| formula | space group | method | result |
|---|---|---|---|
| krypton | Im3̄m, No. 229 | MACE-MPA-0+D3(BJ) (machine-learned potential) | cell volume V 92.95 Å³; number of atoms in the cell 2 |
| Pd-Cu-Al compound Pd₄Cu₃Al₂ | I4/mmm, No. 139 | DFT (PBEsol) | volume of the conventional unit cell (18 atoms) 237.4 Å³ |